Q: What does r²SCAN give for NdPS (Pnma)?
A: The 50 K vibrational entropy is 7.2 J/(mol K), the 100 K vibrational entropy is 25.8 J/(mol K), the 200 K vibrational entropy is 61.5 J/(mol K), the 298 K vibrational entropy is 87.3 J/(mol K), the 600 K vibrational entropy is 136.8 J/(mol K) and the 1000 K vibrational entropy is 174.6 J/(mol K).

Q: What does r2SCAN+rVV10, harmonic, at constant volume give for RbSc₁₃Ti₆S₃₂ (P2/m, #10)?
A: The harmonic heat capacity CV at 298 K (r2SCAN) is 1154 J/(mol K).

Task: estimate the r2SCAN+U result for Na₂VOF₄ (C2/c, #15).
Answer: CV at 50 K 31.2 J/(mol K), CV at 100 K 84.0 J/(mol K), CV at 200 K 141.6 J/(mol K), CV at 298 K 165.6 J/(mol K), CV at 600 K 188.8 J/(mol K) and CV at 1000 K 195.2 J/(mol K)

Q: What does r2SCAN+rVV10 give for Ba2La4Sb3N2 (I4/mmm)?
A: The ΔE_hull is 59 meV/atom, the cohesive energy of the solid is 5.00 eV/atom, the DOS at the Fermi level is 0.28 per eV per atom, the Sommerfeld parameter γ from the bare DOS at EF is 7.2 mJ/(mol K²), the volumetric mass density is 5.96 g cm⁻³ and the energy of formation including the spin-orbit interaction is -1.423 eV/atom.